First-principles data

Formula, Space group, Functional, Result
IrPt, "R-3m, No. 166", MACE-MPA-0 (machine-learned potential), "conventional cell volume (hexagonal axes, Z = 3) 89.51 Å³"
BaPbSn2O6, "Fm-3m, No. 225", MACE-MPA-0 (machine-learned potential), conventional cell volume (Z = 4) 571.8 Å³; volume per atom 14.30 Å³
Ca2PI, "R-3m, No. 166", r²SCAN, "conventional cell volume (hexagonal axes, 12 atoms) 356.3 Å³"
BaCa2Sb2, "P-3m1, No. 164", PET-OMat-S (machine-learned potential), conventional cell volume 198.0 Å³; number of atoms in the cell 5
vacancy-ordered double perovskite Rb2SnCl6, Fm-3m, AM05, conventional cell volume (Z = 4) 1126 Å³
FeB-type hafnium monoboride, -, GGA-PBEsol, conventional cell volume (8 atoms) 101.7 Å³
CaPd5Ge, "P4/mmm, No. 123", r²SCAN, conventional cell volume 117.5 Å³; number of atoms in the cell 7
NH4Gd(C2O4)2·H2O, P2/c, r2SCAN+rVV10, conventional cell volume 435.5 Å³; number of atoms in the cell 42; volume per atom 10.37 Å³
wurtzite cadmium sulphide, -, GGA-PBEsol, conventional cell volume (4 atoms) 98.82 Å³; volume per atom 24.71 Å³
Ni3AgN, "Pm-3m, No. 221", HSE, conventional cell volume (Z = 1) 56.59 Å³; volume per atom 11.32 Å³
CsBe2F5, P4132, r²SCAN, conventional cell volume 491.8 Å³; number of formula units Z 4
WH, P63/mmc, GGA-PBEsol, conventional cell volume (Z = 2) 34.81 Å³
Sr2HfSe4, "I4/mmm, No. 139", OFR2, conventional cell volume 401.1 Å³; number of atoms in the cell 14
Mg2GeSiN4, Pmn21, r²SCAN, conventional cell volume 177.8 Å³; number of formula units Z 2; volume per atom 11.11 Å³
Cu2TeBr6, "R-3, No. 148", HSE06+D3(BJ), "conventional cell volume (hexagonal axes, 27 atoms) 725.3 Å³"
Ta5NbSb2, "P-4m2, No. 115", PET-OMAD-S (machine-learned potential), conventional cell volume 143.8 Å³; number of formula units Z 1
Cs3Au2I, Immm, r2SCAN+D3(BJ)-ATM+SOC, conventional cell volume (12 atoms) 605.3 Å³
Mn2FeCo, "Pmm2, No. 25", MEAM (force field), conventional cell volume 47.05 Å³; number of formula units Z 1
NaNi2S2, "P-3m1, No. 164", r²SCAN, conventional cell volume (Z = 1) 77.90 Å³
In3GaAs4, "R3m, No. 160", PBE+D3(BJ), conventional cell volume (hexagonal axes) 665.0 Å³; number of formula units Z 3
Ga4PAs3, P3m1, GFN1-xTB (tight binding), conventional cell volume (8 atoms) 188.7 Å³; volume per atom 23.59 Å³
Y2Se3 (yttrium sesquiselenide), "P-3m1, No. 164", GGA-PBEsol, conventional cell volume 129.0 Å³; number of formula units Z 1; volume per atom 25.80 Å³
VIrBe4, "P63mc, No. 186", r²SCAN, conventional cell volume (12 atoms) 115.0 Å³; volume per atom 9.580 Å³
Hf3TiS8, "P-4m2, No. 115", GGA-PBE, conventional cell volume 239.2 Å³; number of formula units Z 1